DFT results

Within DFT-r2SCAN, the (010) surface of Sr2InAlS5 [Cmc21] (ending in InS over S, from the bulk band edges) is found to have a surface IP of 6.22 eV.
CoRhPd [Cmcm] was studied in DFT-r2SCAN, where its R(450 nm) equals 70 %, its R(550 nm) equals 68 %, its R(633 nm) equals 69 % and its R(650 nm) equals 70 %.
A Eu atom occupying an Al lattice site in Al7BN8 [Cm] (site 4b at 0.34 0.24 0.17) was studied in r2SCAN with HSE06 band edges, where its (+2/+1) charge transition level above the VBM equals 0.43 eV, its (+2/+1) charge transition level below the CBM equals 4.66 eV, its (+1/0) charge transition level above the VBM equals 1.46 eV and its (+1/0) charge transition level below the CBM equals 3.63 eV.
Within r2SCAN+rVV10, K4Ce3PmS8 [R-3m] is found to have a cell volume per atom of 27.7 A^3/atom.
Hf4CoZn3 [P4/mmm] was studied in DFT-r2SCAN, where its mean Bader effective charge QB of Hf equals 1.15 e, its mean Bader effective charge QB of Co equals -1.33 e and its mean Bader effective charge QB of Zn equals -1.09 e.
NbV2Au3 [P4/mmm] was studied in DFT-PBEsol, where its elastic stiffness constant C33 equals 269.3 GPa, its elastic stiffness constant C44 equals 122.0 GPa, its Drude plasma energy ħω_p averaged over directions equals 5.843 eV, its bare in-plane plasma frequency ωp,ab equals 6.477 eV, its Drude ħω_p (c-axis component) equals 4.304 eV and its ρ × λ (directional average) equals 6.792 10⁻¹⁶ Ω m².
Within r2SCAN+SOC, Y4AsN2Se [P2/m] is found to have a DOS near EF (about ±0.2 eV) of 0.241 states/eV per atom.
Within DFT-r2SCAN, a Zr4CoPd(310) slab [I422] is found to have a surface energy of 1.73 J m-2.